DFT results

BaGd₂O₄ [#227]
functional: DFT (r2SCAN)
square root of the per-axis mean-square displacement (MSD) of Ba at 0 K: 0.037 angstrom
square root of the per-axis mean-square displacement (MSD) of Gd at 0 K: 0.032 angstrom
square root of the per-axis mean-square displacement (MSD) of O at 0 K: 0.059 angstrom

Mg₃Ag₂In [#123]
functional: DFT (r2SCAN)
unscreened intraband plasma energy: 7.78 eV
minimum unscreened plasma energy over polarizations: 7.62 eV
energy of the lowest plasmon mode: 9.91 eV
localised surface plasmon Q factor (−ε1/ε2) for 633 nm light: 1.8
total solar absorptance of an opaque surface: 16 %
luminous transmittance of a 10 nm thick film: 23 %

Ba₂Mg₆AgAl [#166]
functional: DFT (r2SCAN)
λ_dip (reflectance): 720 nm
reflectivity at the bottom of the spectral dip: 61 %

Ba3MnUS6 [R-3c]
functional: r2SCAN+rVV10
VBM-referenced center of mass of the occupied U 5f partial DOS: -1.07 eV
S 3p orbital occupancy per atom: 5.0
VBM-referenced center of mass of the occupied S 3p partial DOS: -2.87 eV

VNbO₄ [#13]
functional: DFT-PBEsol
density of electronic states g(E) within roughly 0.4 eV on either side of the Fermi level: 0.478 states/eV per atom
spin polarisation of the electronic states near the Fermi level: 94.70 %
largest local magnetic moment (spin contribution): 1.436 Bohr magnetons

Hägg carbide (Fe₅C₂)
functional: DFT (r2SCAN)
intraband plasma frequency: 2.93 eV
Fermi velocity vF (rms): 2.64 ×10⁵ m/s
resistivity–mean free path product (ρλ): 17.1 ×10⁻¹⁶ Ω m²
minimum unscreened plasma frequency: 2.75 eV
maximum Drude plasma frequency: 3.11 eV
resistivity–mean free path product along the best axis: 15.5 ×10⁻¹⁶ Ω m²

Sr₂Ca₂Zn₃ [#166]
functional: hybrid DFT (HSE06)
calculated E_gap: 0.00 eV

CH₂N₄O [#92]
functional: r2SCAN+rVV10
Vzz(C): 1.62 ×10²¹ V/m²
asymmetry parameter of the electric field gradient at C: 0.49
Vzz(H): 2.51 ×10²¹ V/m²
asymmetry parameter of the electric field gradient at H: 0.19
modulus of the hydrogen nuclear quadrupole coupling e²Qq/h: 0.173 MHz
highest pure quadrupole resonance frequency of hydrogen: 0.138 MHz

Yb₂Au [#62]
functional: DFT (r2SCAN)
average net Bader charge per Yb atom: 1.15 e
average net Bader charge per Au atom: -2.30 e

In₃IBr₂ [#139]
functional: r2SCAN+rVV10
splitting of the top two valence bands: 0.77 eV

LiAuP₂ [#8]
functional: DFT-PBEsol
ΔHf: -0.31 eV/atom

CeRh₂Sn [#38]
functional: DFT (r2SCAN)
Sn 5s orbital occupancy per atom: 1.3
occupied Sn 5s band center relative to the Fermi level: -8.40 eV
Sn 5p orbital occupancy per atom: 2.6
occupied Sn 5p band center relative to the Fermi level: -3.50 eV

LiCrGeO₄ [#74]
functional: r2SCAN+U
Vzz(Li): -0.027 ×10²¹ V/m²
asymmetry parameter of the electric field gradient at Li: 0.31
modulus of the lithium nuclear quadrupole coupling e²Qq/h: 0.026 MHz
highest pure quadrupole resonance frequency of lithium: 0.013 MHz
Vzz(Cr): 2.48 ×10²¹ V/m²
asymmetry parameter of the electric field gradient at Cr: 0.63

amorphous (Al₂O₃)₀.₅₁₄(Y₂O₃)₀.₂₈₈(SiO₂)₀.₁₉₈
functional: a learned potential
volumetric mass density: 3.668 g cm⁻³
total atomic number density: 78.630 atoms/nm³
average cation coordination: 5.001

CsCdNpSe₃ [#63], 237Np Mössbauer spectrum
functional: r2SCAN+rVV10
δIS (Np, rel. to NpAl₂): 25 mm/s

LiCdSb [#186]
functional: DFT-PBEsol
second-order elastic constant C44: 15.29 GPa
ν_VRH: 0.327
speed of sound (longitudinal, polycrystalline): 3.353 km/s
transverse sound velocity vt of the polycrystalline aggregate: 1.700 km/s
Debye temperature from elastic wave velocities: 198.0 K